Formula; Symmetry; Case; Functional; Np Mössbauer shift δ (w.r.t. NpAl2) [mm/s]
Tl2SrNpSe4; P2/m; 237Np Mössbauer spectrum; r2SCAN+rVV10; 1